- layered LiRhO2 (R-3m), -3% biaxial strain in the (0001) plane: HSE06@PBE (remark: doubtful: the step to a band edge, which was taken from another method's bands, may not hold here) calculated E_gap 3.22 eV